First-principles data

Compound & Space group & Theory & Result \\
\hline
Li$_{5}$CrNi$_{4}$O$_{10}$ & R-3m, no. 166 & PBE+U & unit cell volume (hexagonal axes) 529.2 Å³; number of formula units Z 3; volume per atom 8.820 Å³ \\
ScMgNi$_{2}$ & P4/mmm, no. 123 & r²SCAN & unit cell volume 58.92 Å³; number of formula units Z 1 \\